{"formula": "Ba2Cu3AgAs4", "sg": "P-4m2", "xc": "r²SCAN", "remark": "metallic, and in good metals electrons carry most of the heat", "Pugh's ratio B/G": 2.16, "longitudinal sound velocity v_L [km/s]": 4.13, "transverse sound velocity [km/s]": 2.21, "average sound speed v_avg [km/s]": 2.46, "T_D [K]": 267, "minimum phonon thermal conductivity [W m-1 K-1]": 0.63}
{"formula": "CoIrGa2", "sg": "P4/mmm", "xc": "r²SCAN", "remark": "metallic, and in good metals electrons carry most of the heat", "Pugh's ratio B/G": 2.43, "longitudinal sound velocity v_L [km/s]": 5.08, "transverse sound velocity [km/s]": 2.62, "average sound speed v_avg [km/s]": 2.94, "T_D [K]": 374, "minimum phonon thermal conductivity [W m-1 K-1]": 1.1}
{"formula": "Nb3MnFe8", "sg": "R3m", "xc": "r²SCAN", "remark": "metallic, and in good metals electrons carry most of the heat", "Pugh's ratio B/G": 1.75, "longitudinal sound velocity v_L [km/s]": 6.11, "transverse sound velocity [km/s]": 3.48, "average sound speed v_avg [km/s]": 3.87, "T_D [K]": 485, "minimum phonon thermal conductivity [W m-1 K-1]": 1.3}
{"formula": "Ta2Nb5Al", "sg": "I4/mmm", "xc": "r²SCAN", "remark": "metallic, and in good metals electrons carry most of the heat", "Pugh's ratio B/G": 3.80, "longitudinal sound velocity v_L [km/s]": 4.85, "transverse sound velocity [km/s]": 2.14, "average sound speed v_avg [km/s]": 2.41, "T_D [K]": 275, "minimum phonon thermal conductivity [W m-1 K-1]": 0.74}
{"formula": "TaBe12", "sg": "I4/mmm", "xc": "r²SCAN", "remark": "metallic, and in good metals electrons carry most of the heat", "Pugh's ratio B/G": 0.92, "longitudinal sound velocity v_L [km/s]": 8.94, "transverse sound velocity [km/s]": 5.95, "average sound speed v_avg [km/s]": 6.51, "T_D [K]": 946, "minimum phonon thermal conductivity [W m-1 K-1]": 2.8}
{"formula": "Ti3RhIr2Ga3", "sg": "P-62m", "xc": "r²SCAN", "remark": "metallic, and in good metals electrons carry most of the heat", "Pugh's ratio B/G": 2.22, "longitudinal sound velocity v_L [km/s]": 5.46, "transverse sound velocity [km/s]": 2.90, "average sound speed v_avg [km/s]": 3.24, "T_D [K]": 392, "minimum phonon thermal conductivity [W m-1 K-1]": 1.0}
{"formula": "Bi3In5S12", "sg": "C2/m", "xc": "r²SCAN", "Pugh's ratio B/G": 1.99, "longitudinal sound velocity v_L [km/s]": 3.69, "transverse sound velocity [km/s]": 2.02, "average sound speed v_avg [km/s]": 2.26, "T_D [K]": 234, "minimum phonon thermal conductivity [W m-1 K-1]": 0.52}
{"formula": "La2ZrRh4Sb3", "sg": "P-4m2", "xc": "r²SCAN", "remark": "metallic, and in good metals electrons carry most of the heat", "Pugh's ratio B/G": 4.05, "longitudinal sound velocity v_L [km/s]": 4.15, "transverse sound velocity [km/s]": 1.79, "average sound speed v_avg [km/s]": 2.02, "T_D [K]": 216, "minimum phonon thermal conductivity [W m-1 K-1]": 0.55}
{"formula": "Mg6Pt5Zn", "sg": "P2/m", "xc": "r²SCAN", "remark": "metallic, and in good metals electrons carry most of the heat", "Pugh's ratio B/G": 2.29, "longitudinal sound velocity v_L [km/s]": 4.18, "transverse sound velocity [km/s]": 2.20, "average sound speed v_avg [km/s]": 2.46, "T_D [K]": 292, "minimum phonon thermal conductivity [W m-1 K-1]": 0.76}
{"formula": "Sr5Ag2", "sg": "C2/c", "xc": "r²SCAN", "remark": "metallic, and in good metals electrons carry most of the heat", "Pugh's ratio B/G": 2.73, "longitudinal sound velocity v_L [km/s]": 2.68, "transverse sound velocity [km/s]": 1.33, "average sound speed v_avg [km/s]": 1.49, "T_D [K]": 129, "minimum phonon thermal conductivity [W m-1 K-1]": 0.25}
{"formula": "Pr5GeSi2", "sg": "I4/mcm", "xc": "r²SCAN", "remark": "metallic, and in good metals electrons carry most of the heat", "Pugh's ratio B/G": 1.84, "longitudinal sound velocity v_L [km/s]": 3.99, "transverse sound velocity [km/s]": 2.24, "average sound speed v_avg [km/s]": 2.49, "T_D [K]": 245, "minimum phonon thermal conductivity [W m-1 K-1]": 0.52}
{"formula": "Li2TlGaSe4", "sg": "I-4", "xc": "r²SCAN+rVV10", "Pugh's ratio B/G": 2.37, "longitudinal sound velocity v_L [km/s]": 3.37, "transverse sound velocity [km/s]": 1.75, "average sound speed v_avg [km/s]": 1.96, "T_D [K]": 200, "minimum phonon thermal conductivity [W m-1 K-1]": 0.45}
{"formula": "YScN2", "sg": "P4/mmm", "xc": "r²SCAN", "Pugh's ratio B/G": 1.30, "longitudinal sound velocity v_L [km/s]": 8.57, "transverse sound velocity [km/s]": 5.28, "average sound speed v_avg [km/s]": 5.83, "T_D [K]": 735, "minimum phonon thermal conductivity [W m-1 K-1]": 1.9}
{"formula": "Hf2Ru5SiB2", "sg": "P4/mbm", "xc": "r²SCAN", "remark": "metallic, and in good metals electrons carry most of the heat", "Pugh's ratio B/G": 1.90, "longitudinal sound velocity v_L [km/s]": 6.26, "transverse sound velocity [km/s]": 3.48, "average sound speed v_avg [km/s]": 3.88, "T_D [K]": 492, "minimum phonon thermal conductivity [W m-1 K-1]": 1.3}
{"formula": "Y2FeSbO7", "sg": "Imma", "xc": "r²SCAN+U", "Pugh's ratio B/G": 1.83, "longitudinal sound velocity v_L [km/s]": 7.49, "transverse sound velocity [km/s]": 4.21, "average sound speed v_avg [km/s]": 4.68, "T_D [K]": 606, "minimum phonon thermal conductivity [W m-1 K-1]": 1.7}
{"formula": "Sr2GeS4", "sg": "Ama2", "xc": "r²SCAN+rVV10", "Pugh's ratio B/G": 1.91, "longitudinal sound velocity v_L [km/s]": 4.39, "transverse sound velocity [km/s]": 2.44, "average sound speed v_avg [km/s]": 2.72, "T_D [K]": 275, "minimum phonon thermal conductivity [W m-1 K-1]": 0.60}
{"formula": "C16H10S2", "sg": "P-1", "xc": "r²SCAN+rVV10", "Pugh's ratio B/G": 2.55, "longitudinal sound velocity v_L [km/s]": 3.41, "transverse sound velocity [km/s]": 1.73, "average sound speed v_avg [km/s]": 1.94, "T_D [K]": 259, "minimum phonon thermal conductivity [W m-1 K-1]": 0.77}
{"formula": "Gd2CoSi2", "sg": "C2/m", "xc": "r²SCAN", "remark": "metallic, and in good metals electrons carry most of the heat", "Pugh's ratio B/G": 1.44, "longitudinal sound velocity v_L [km/s]": 4.78, "transverse sound velocity [km/s]": 2.87, "average sound speed v_avg [km/s]": 3.18, "T_D [K]": 353, "minimum phonon thermal conductivity [W m-1 K-1]": 0.81}
{"formula": "Y5Rh6In", "sg": "Immm", "xc": "r²SCAN", "remark": "metallic, and in good metals electrons carry most of the heat", "Pugh's ratio B/G": 2.97, "longitudinal sound velocity v_L [km/s]": 4.59, "transverse sound velocity [km/s]": 2.21, "average sound speed v_avg [km/s]": 2.49, "T_D [K]": 276, "minimum phonon thermal conductivity [W m-1 K-1]": 0.70}
{"formula": "SrCuPS4", "sg": "I-4", "xc": "r²SCAN+rVV10", "Pugh's ratio B/G": 2.83, "longitudinal sound velocity v_L [km/s]": 4.10, "transverse sound velocity [km/s]": 2.01, "average sound speed v_avg [km/s]": 2.26, "T_D [K]": 233, "minimum phonon thermal conductivity [W m-1 K-1]": 0.54}
{"formula": "Zr2CrSi2", "sg": "C2/m", "xc": "r²SCAN", "remark": "metallic, and in good metals electrons carry most of the heat", "Pugh's ratio B/G": 1.49, "longitudinal sound velocity v_L [km/s]": 6.81, "transverse sound velocity [km/s]": 4.05, "average sound speed v_avg [km/s]": 4.48, "T_D [K]": 518, "minimum phonon thermal conductivity [W m-1 K-1]": 1.3}
{"formula": "Zr4CS5", "sg": "C2/m", "xc": "r²SCAN", "remark": "metallic, and in good metals electrons carry most of the heat", "Pugh's ratio B/G": 1.43, "longitudinal sound velocity v_L [km/s]": 5.86, "transverse sound velocity [km/s]": 3.53, "average sound speed v_avg [km/s]": 3.90, "T_D [K]": 431, "minimum phonon thermal conductivity [W m-1 K-1]": 0.99}
{"formula": "2H-VS2", "xc": "r²SCAN+rVV10", "Pugh's ratio B/G": 1.67, "longitudinal sound velocity v_L [km/s]": 4.95, "transverse sound velocity [km/s]": 2.85, "average sound speed v_avg [km/s]": 3.17, "T_D [K]": 362, "minimum phonon thermal conductivity [W m-1 K-1]": 0.87}
{"formula": "Sn(SO4)2·2H2O", "sg": "P2_1/c", "xc": "r²SCAN+rVV10", "Pugh's ratio B/G": 1.59, "longitudinal sound velocity v_L [km/s]": 4.28, "transverse sound velocity [km/s]": 2.51, "average sound speed v_avg [km/s]": 2.78, "T_D [K]": 378, "minimum phonon thermal conductivity [W m-1 K-1]": 1.1}